Computed values

Formula  Space group  Functional  Result
Ru  Fm-3m  DFT (PBE)  unit cell volume (4 atoms) 55.27 Å³
AgPS3  Immm  HSE06 hybrid DFT  unit cell volume 540.3 Å³; number of formula units Z 4
Zn4HfSiO8  I-4  DFT (PBEsol)  unit cell volume 346.0 Å³; number of atoms in the cell 28; volume per atom 12.36 Å³
Pt3NiSi4  Pmc21  DFT (PBEsol)  unit cell volume 227.6 Å³; number of formula units Z 2; volume per atom 14.23 Å³
KZn4P3  R-3m  r2SCAN+rVV10  unit cell volume (hexagonal axes) 470.9 Å³; number of atoms in the cell 24
Ru2NiSi6  Immm  optB88-vdW  unit cell volume 261.8 Å³; number of formula units Z 2; volume per atom 14.55 Å³
InTaO2S2  Cmmm  DFT (PBE)  unit cell volume (Z = 2) 204.3 Å³; volume per atom 17.03 Å³
TiW3  Immm  PET-OMAD-S (machine-learned potential)  unit cell volume (8 atoms) 124.8 Å³; volume per atom 15.60 Å³
MgIn2Te4  P-42m  DFT (PBEsol)  unit cell volume (Z = 1) 242.0 Å³
MnP-type IrSi  Pnma  DFT (PBEsol)  unit cell volume (Z = 4) 112.3 Å³
FrCs2I3Cl6  C2/m  r2SCAN meta-GGA  unit cell volume (Z = 2) 881.6 Å³; volume per atom 36.73 Å³
Sc2Ni2Tl  Cmmm  r2SCAN meta-GGA  unit cell volume 175.6 Å³; number of atoms in the cell 10; volume per atom 17.56 Å³
KTaS4  P31  r2SCAN meta-GGA  unit cell volume 1325 Å³; number of atoms in the cell 36
CsBe4As3  P4/mmm  mBEEF  unit cell volume (8 atoms) 152.1 Å³
NiGaAs  P4/nmm  DFT (PBEsol)  unit cell volume 89.82 Å³; number of atoms in the cell 6
Ru2CuSn  P3  r2SCAN meta-GGA  unit cell volume (80 atoms) 1190 Å³
Te4Sb3AsCl4  Cm  DFT-LDA  unit cell volume 689.5 Å³; number of formula units Z 2
scheelite-type SrMoO4  I41/a  r2SCAN meta-GGA  unit cell volume (Z = 4) 352.0 Å³
Ga4N3As  P3m1  PET-OMat-S (machine-learned potential)  unit cell volume 113.6 Å³; number of formula units Z 1
PdCu4In  F-43m  DFT (PBEsol)  unit cell volume (24 atoms) 319.4 Å³
V6CrMo3  Amm2  r2SCAN meta-GGA  unit cell volume (20 atoms) 273.3 Å³
BaOsB  P4/nmm  r2SCAN meta-GGA  unit cell volume 157.4 Å³; number of formula units Z 2; volume per atom 26.24 Å³
LaAuN  P4/nmm  DFT (PBEsol)  unit cell volume 106.3 Å³; number of atoms in the cell 6
CaCo2Si2  Pnma  r2SCAN meta-GGA  unit cell volume 313.6 Å³; number of atoms in the cell 20